Computed values

At the PBE level, wurtzite-kesterite Ag2ZnSiS4 shows a magnetic moment of 0.00 μB/formula unit.

At the r²SCAN level, Zr12Co6Sn [Im-3] shows a magnetic moment of 0.65 μB/formula unit.

According to r²SCAN, Cu13Ta2Nb10O36 [C2/m, no. 12] (remark: the magnetic order is undecided) has a magnetic moment of 0.97 μB/formula unit.

According to r²SCAN, NaCeRhH6 [F-43m, no. 216] has a magnetic moment of 0.00 μB/formula unit.

According to LDA, Cs2MnF6 [P-3m1] (remark: another spin order may be lower) has a magnetic moment of 3.00 μB/formula unit.

At the r²SCAN level, iron monoaluminide [P4/mmm, no. 123] shows a magnetic moment of 0.00 μB/formula unit.

At the r²SCAN level, Be2Ga5Si2BAs10 [I-4] shows a magnetic moment of 0.00 μB/formula unit.

At the r²SCAN level, α-quartz-type gallium arsenate [P3121, no. 152] shows a magnetic moment of 0.00 μB/formula unit.

According to r²SCAN, Th2ScP2ON [R3m, no. 160] has a magnetic moment of 0.00 μB/formula unit.

At the r2SCAN+rVV10 level, RhSbSe [P213] shows a magnetic moment of 0.00 μB/formula unit.

According to r²SCAN, potassium perrhenate [I-42m, no. 121] has a magnetic moment of 0.00 μB/formula unit.

At the r2SCAN+rVV10 level, ErGeH [Cmcm, no. 63] (remark: 4f moments left out) shows a magnetic moment of 0.00 μB/formula unit.

At the r²SCAN level, OsSi7O16 [C2, no. 5] shows a magnetic moment of 2.00 μB/formula unit.

According to r²SCAN, KV3O7 [C2/m, no. 12] (remark: the magnetic order is undecided) has a magnetic moment of 2.00 μB/formula unit.

According to r2SCAN+rVV10, TaNb2Sn [P4/nmm, no. 129] has a magnetic moment of 0.00 μB/formula unit.

At the PBEsol level, ScZrCoZn [P4mm, no. 99] shows a magnetic moment of 0.37 μB/formula unit.

According to r2SCAN+rVV10, SmAlSF4 [Pm, no. 6] (remark: 4f moments left out) has a magnetic moment of 0.00 μB/formula unit.

According to r²SCAN, Ra2GeO4 [Pnma] has a magnetic moment of 0.00 μB/formula unit.

At the r2SCANh level, rubidium indium diselenide [C2/c, no. 15] shows a magnetic moment of 0.00 μB/formula unit.

According to r2SCAN+rVV10, Ag3AlP2 [P21, no. 4] has a magnetic moment of 0.00 μB/formula unit.

At the r²SCAN level, MnFe4Co5 [C2/m, no. 12] shows a magnetic moment of 23.83 μB/formula unit.

According to vdW-DF-cx, ZrCl [R-3m] has a magnetic moment of 0.00 μB/formula unit.

According to r2SCAN+rVV10, TaNb2B6 [P6/mmm] has a magnetic moment of 0.00 μB/formula unit.

According to r2SCAN+rVV10, hexagonal manganese antimonide has a magnetic moment of 3.50 μB/formula unit.

According to B3LYP, CaLu7Bi8O32 [P1, no. 1] (remark: the magnetic order is undecided) has a magnetic moment of 1.00 μB/formula unit.

According to r²SCAN, V2NiBe2Si [Cmcm, no. 63] has a magnetic moment of 0.00 μB/formula unit.

According to r²SCAN, NdB2C [Pmma, no. 51] (remark: 4f moments left out) has a magnetic moment of 0.00 μB/formula unit.

At the r²SCAN level, Ca3Cr3N5 [P-1, no. 2] shows a magnetic moment of 0.00 μB/formula unit.

According to optPBE-vdW, Cr3WSb8 [P422, no. 89] (remark: another spin order may be lower) has a magnetic moment of 7.45 μB/formula unit.

According to HSE06+D3, LiCd2BrCl4 [R3m, no. 160] has a magnetic moment of 0.00 μB/formula unit.

According to r2SCAN+U, Sr16Cr7SnW8O48 [R3, no. 146] has a magnetic moment of 14.00 μB/formula unit.

At the r²SCAN level, PuV2O7 [Cmc21, no. 36] (remark: the magnetic order is undecided) shows a magnetic moment of 4.0 μB/formula unit.